DFT results

r2SCAN run on intermetallic ScSn3 (Cmcm) finished: cell volume = 395.0 Å³, number of formula units Z = 4
r2SCAN run on Mg2RhN2 (magnesium rhodium nitride) (I4/mmm) finished: cell volume = 114.7 Å³, number of formula units Z = 2